First-principles data

compound, symmetry, functional, formation energy [eV atom⁻¹]
TaNiAs2, Pnma, r2SCAN, -0.30
Hf3GeO8, P-43m, r2SCAN, -3.30
BaSrScSbO6, "R3, no. 146", HSE06, -2.81
Fr3TiTe3, "C2/m, no. 12", r2SCAN+rVV10, -1.13